Formula & Symmetry & Case & Functional & Remark & Result \\
\hline
Rb₃Pr₃P₄S₁₆ & #2 & F-for-S substitution (F_S), Wyck. 2i, x/a = 0.27, y/b = 0.08, z/c = 0.7 & DFT-HSE06 & 4f levels left out & (+1/-1) transition level above the valence band 1.69 eV; (+1/-1) transition level below the conduction band 1.58 eV \\
CrGeI₄ & #10 & - & r²SCAN+rVV10 & the magnetic order is undecided & maximum atomic magnetic moment μ_max 3.70 μB; Js 0.00 T; energy gain of the FM state over the most stable alternative spin configuration -1 meV per magnetic atom \\
CaAl4Se7 & Pmn21 & - & DFT-HSE06 & - & calculated direct band gap 3.56 eV; calculated band-gap energy (incl. SOC) 3.52 eV \\
MgCu₄P₂ & #166 & +2% axial strain in the [11-20] direction & SevenNet-0 (machine-learned potential) & - & E(ε) − E(0) 0.577 meV per atom; uniaxial stress (tension positive) 0.824 GPa \\
Ba₂P & #139 & - & DFT-PBEsol & - & volume 33.6 Å^3/atom \\
(010) Sc₃In₂Se₆ surface & #12 & 17.3-Å-thick slab & r²SCAN+SOC & - & density of states within about 0.2 eV of the Fermi energy 0.291 states/eV per atom \\
ordered Cd₀.₅Zn₀.₅S & #33 & Li-for-Cd substitution (Li_Cd) & r²SCAN with HSE06 band edges & - & (+1/0) donor level above the valence band 0.23 eV; (+1/0) donor level below the conduction band 2.45 eV; (0/-1) acceptor level above the valence band 0.29 eV; (0/-1) acceptor level below the conduction band 2.40 eV \\
La6ZnSi2 & Immm & - & DFT-r2SCAN & - & product of resistivity and electron mean free path along the least favourable axis 70.1 ×10⁻¹⁶ Ω m² \\
Pt₂CuAl & #123 & Mn-for-Cu substitution (Mn_Cu), with 25% manganese & TM & - & density of states within about 0.4 eV of the Fermi energy 0.257 states/eV per atom; spin polarization near the Fermi level -18.81 %; total spin moment per cell 4.184 μB; maximum site-projected spin moment 3.634 μB \\
VCrAlC & #187 & - & DFT-r2SCAN & - & C11 348 GPa; C12 63.9 GPa; C13 90.2 GPa; C33 340 GPa; C44 142 GPa \\
antiperovskite Sc₃SnC & - & - & DFT-r2SCAN & - & R(450 nm) 40 %; R(550 nm) 46 %; R(633 nm) 47 %; R(650 nm) 47 % \\
MgPd2Al2 & P-3m1 & - & DFT-r2SCAN & - & volume-normalised absorption cross-section of a small spherical particle in water over 400–700 nm 29 μm²/μm³; volume-normalised absorption cross-section of a small spherical particle in water over 700–1350 nm 5.1 μm²/μm³ \\
Mg2C3 & Pnnm & -1.2% biaxial strain in the (001) plane & DFT-r2SCAN & - & frequency of the lowest Γ-point optical mode (negative values denote imaginary frequencies) 108.3 cm-1; direction-averaged optical dielectric constant 5.160; zero-frequency electronic refractive index (directional average) 2.272 \\
Y₃Cu₃Zn₈ & #71 & - & DFT-r2SCAN & - & unscreened Drude ħω_p 3.81 eV; unscreened plasma energy (minimum over polarisation directions) 3.36 eV; lowest plasmon energy 13.34 eV; LSPR quality factor −ε′/ε″ (λ = 633 nm) 0.74; solar absorptivity of the opaque material 33 %; visible transmittance T_vis at a film thickness of 10 nm 31 % \\
NaCe₃GeS₇ & #173 & - & DFT-r2SCAN & - & Js 0.13 T \\
Mg2Cd3S4Se & R3m & -0.75% biaxial strain in the (10-10) plane & DSH & - & calculated E_gap 2.74 eV \\
Pb₃(B₃O₇)(NO₃) & #62 & - & LAK & - & E_f -1.77 eV/atom \\
LaYAlGe & Amm2 & - & DFT-r2SCAN & - & optical dielectric constant (real part, 633 nm) 6.0; imaginary dielectric function ε2(633 nm) 16 \\
ordered Mg₀.₂₅Hg₀.₂₅Zn₀.₅Se & #121 & - & r²SCAN and r²SCAN+rVV10 & - & maximum Pockels coefficient r_max 5.66 pm/V; maximum n³r 93.6 pm/V; largest electro-optic n³r normalised to the permittivity along the field 8.72 pm/V \\
Ra₅MoN₅ & #12 & - & Slack's formula on r²SCAN+rVV10's elastic constants & - & Slack-model lattice thermal conductivity κL at 300 K 0.617 W/m-K \\
CaBi₂ & #63 & - & r²SCAN+rVV10 & - & vib. free energy (50 K) 15 meV per atom; vib. free energy (100 K) 5 meV per atom; vib. free energy (200 K) -28 meV per atom; vib. free energy (298 K) -74 meV per atom; vib. free energy (600 K) -259 meV per atom; vib. free energy (1000 K) -563 meV per atom \\
zinc-blende ZnSe & #216 & Hf-for-Zn substitution (Hf_Zn) & DFT-HSE06 & further charges may be stable & full width at half maximum of the emission band at 300 K for hole capture at charge +1 0.32 eV \\
CaGa2 & Imma & - & DFT-r2SCAN & - & DOS at EF 0.26 per eV per atom \\
cubic K₂Sn₂O₃ & - & - & DFT-HSE06 & - & calculated direct band gap 1.89 eV; calculated band-gap energy (incl. SOC) 1.76 eV; calculated lowest direct energy gap with spin–orbit effects 1.76 eV \\